DFT results

r2SCAN+rVV10 with HSE06 band edges gives mercury on the indium site in In4HgAs4Se [#160] (crystallographic site 3a located at 0, 0, 0.6) a trap level Et − Ev (0/-1) of 0.03 eV and a trap depth Ec − Et (0/-1) of 0.27 eV. r2SCAN with HSE06 band edges gives a gallium vacancy in GaI3O9 [#173] (remark: further charges may be stable) a trap level Et − Ev (+1/0) of 2.11 eV, a trap depth Ec − Et (+1/0) of 2.80 eV, a trap level Et − Ev (0/-3) of 2.56 eV and a trap depth Ec − Et (0/-3) of 2.35 eV. r2SCAN with HSE06 band edges predicts that a nitrogen vacancy in TiSrN2 [#129] (crystallographic site 2a located at 0.75, 0.25, 0) has a trap level Et − Ev (+3/+2) of 0.55 eV, a trap depth Ec − Et (+3/+2) of 1.41 eV, a trap level Et − Ev (+2/+1) of 1.00 eV, a trap depth Ec − Et (+2/+1) of 0.96 eV, a trap level Et − Ev (+1/0) of 1.95 eV and a trap depth Ec − Et (+1/0) of 0.01 eV. HSE predicts that an oxygen interstitial in V3LaO9 [#11] (remark: further charges may be stable) has a trap level Et − Ev (+2/0) of 1.19 eV, a trap depth Ec − Et (+2/0) of 3.01 eV, a trap level Et − Ev (0/-2) of 3.17 eV and a trap depth Ec − Et (0/-2) of 1.03 eV. r2SCAN+rVV10 with HSE06 band edges gives a substitutional strontium impurity at the silver site in CdCuAgGeSe4 [#82] (remark: further charges may be stable) a trap level Et − Ev (+1/0) of 0.81 eV and a trap depth Ec − Et (+1/0) of 0.01 eV. DD-RSH-CAM predicts that a substitutional beryllium impurity at the silicon site in 4H-SiC (Wyckoff site 2b, x = 1/3, y = 2/3, z = 0.25) has a trap level Et − Ev (0/-1) of 0.60 eV, a trap depth Ec − Et (0/-1) of 2.76 eV, a trap level Et − Ev (-1/-2) of 1.36 eV and a trap depth Ec − Et (-1/-2) of 2.00 eV. In experiments on SiC (6H, P63mc), the defect level above the valence band is 0.42 eV (for Be, acceptor, shallow Be centres at Si site), the defect level above the valence band is 0.6 eV (for Be, acceptor, one of several levels listed) and the defect level above the valence band is 0.6 eV (for Be, acceptor, second of two levels, p-type, Hall effect). In experiments on SiC (phase not stated), the defect level above the valence band is 0.62 eV (for Be, acceptor, second of two levels, thermal activation energy at low concentration). r2SCAN with HSE06 band edges gives a silicon vacancy in Zn2BaSi2O7 [#63] a trap level Et − Ev (-1/-2) of 2.86 eV, a trap depth Ec − Et (-1/-2) of 2.41 eV, a trap level Et − Ev (-2/-4) of 3.77 eV and a trap depth Ec − Et (-2/-4) of 1.50 eV. HSE predicts that a substitutional vanadium impurity at the zinc site in GaInZnO4 [#160] (remark: further charges may be stable) has a trap level Et − Ev (+3/+2) of 1.43 eV, a trap depth Ec − Et (+3/+2) of 1.60 eV, a trap level Et − Ev (+2/+1) of 1.94 eV and a trap depth Ec − Et (+2/+1) of 1.09 eV.